{"compound": "NaInPb6", "space_group": "Fm-3m", "method": "DFT (r2SCAN)", "total magnetic moment [μB/formula unit]": 0.00}
{"compound": "MoVFeAl", "space_group": "No. 99", "method": "WC", "remark": "another spin order may be lower", "magnetic moment [μB per formula unit]": 2.37}
{"compound": "MgB₂C₂", "space_group": "No. 164", "method": "DFT (r2SCAN)", "M_tot per f.u. [μ_B]": 0.00}
{"compound": "IrCu3H6", "space_group": "R-3m", "method": "DFT (r2SCAN)", "magnetic moment [μB per formula unit]": 0.00}
{"compound": "Pd₂CdZn", "space_group": "No. 65", "method": "DFT (r2SCAN)", "net magnetic moment [μB per formula unit]": 0.00}
{"compound": "PrMnO₂S", "space_group": "No. 123", "method": "DFT (PBE)", "remark": "another spin order may be lower", "total magnetic moment [μB per formula unit]": 5.92}
{"compound": "Am2O2(SO4)", "space_group": "C2/c", "method": "DFT (r2SCAN)", "total magnetic moment [μB per formula unit]": 12.00}
{"compound": "NiTi₂P₂O₁₀", "space_group": "No. 14", "method": "PBE+U", "net magnetic moment [μB per formula unit]": 2.00}
{"compound": "Li₂MgGa", "space_group": "No. 216", "method": "DFT (PBE)", "total spin moment [μB per formula unit]": 0.00}
{"compound": "Ba₂₄PaZr₂TcO₃₂", "space_group": "No. 123", "method": "DFT (r2SCAN)", "remark": "the magnetic order is undecided", "net magnetic moment [μB/formula unit]": 4.00}
{"compound": "LiSn₂As₃", "space_group": "No. 9", "method": "DFT (r2SCAN)", "total magnetic moment [μB/formula unit]": 0.00}
{"compound": "AlB2-type YbSi₂", "method": "DFT (r2SCAN)", "magnetic moment per formula unit [μB]": 0.00}
{"compound": "Co5As", "space_group": "P4/mmm", "method": "DFT (r2SCAN)", "net magnetic moment [μB per formula unit]": 8.24}
{"compound": "2H-BaCoO3", "space_group": "P63/mmc", "method": "DFT (PBE)", "total spin moment per formula unit [μB]": 1.0}
{"compound": "MnFe₂N", "space_group": "No. 139", "method": "DFT (r2SCAN)", "total spin moment [μB per formula unit]": 1.91}
{"compound": "Li₃Ni₃AgO₈", "space_group": "No. 166", "method": "RPBE", "remark": "another spin order may be lower", "net magnetic moment [μB/formula unit]": 2.79}
{"compound": "YNbO3", "space_group": "Pma2", "method": "DFT (r2SCAN)", "total spin moment per formula unit [μB]": 0.00}
{"compound": "TaSe₂", "space_group": "No. 194", "method": "DFT (PBE)", "net magnetic moment [μB/formula unit]": 0.00}
{"compound": "Li₆MnV₂F₁₈", "space_group": "No. 1", "method": "PBE+U", "remark": "another spin order may be lower", "net moment per formula unit [μB]": 3.00}
{"compound": "Li₄ZrTiN₄", "space_group": "No. 8", "method": "hybrid DFT (HSE06)", "M_tot per f.u. [μ_B]": 0.00}
{"compound": "Ca₇Mg₁₆GeF₄₈", "space_group": "No. 5", "method": "r²SCAN0", "net magnetic moment [μB per formula unit]": 0.00}
{"compound": "Tl₄MnFe₃O₈", "space_group": "No. 12", "method": "DFT (r2SCAN)", "remark": "another spin order may be lower", "magnetic moment [μB per formula unit]": 1.02}
{"compound": "La₂BiN", "space_group": "No. 129", "method": "DFT (r2SCAN)", "total magnetic moment [μB per formula unit]": 0.00}
{"compound": "InBi", "space_group": "F-43m", "method": "DFT (r2SCAN)", "magnetic moment [μB/formula unit]": 0.00}
{"compound": "RbNpWO₆", "space_group": "No. 74", "method": "DFT (r2SCAN)", "net magnetic moment [μB per formula unit]": 2.00}
{"compound": "Pd₄Sn₇Bi", "space_group": "No. 15", "method": "DFT (r2SCAN)", "total magnetic moment [μB per formula unit]": 0.00}
{"compound": "Mn6SiB2", "space_group": "Immm", "method": "DFT (r2SCAN)", "total spin moment per formula unit [μB]": 0.00}
{"compound": "CsGaBr3", "space_group": "Fm-3m", "method": "r²SCAN+rVV10", "total magnetic moment per formula unit [μB]": 0.00}
{"compound": "Ba2VSe4", "space_group": "P21/m", "method": "r²SCAN+rVV10", "remark": "the magnetic order is undecided", "net magnetic moment [μB per formula unit]": 0.00}
{"compound": "Co2PtNi9", "space_group": "P-3m1", "method": "PW91", "remark": "another spin order may be lower", "total spin moment [μB/formula unit]": 9.58}
{"compound": "L10 MnGa", "space_group": "No. 123", "method": "DFT (PBEsol)", "remark": "other calculations of this phase find no net moment", "M_tot per f.u. [μ_B]": 2.42}
{"compound": "Pb₄CuO₅", "space_group": "No. 89", "method": "DFT (r2SCAN)", "magnetic moment [μB/formula unit]": 0.00}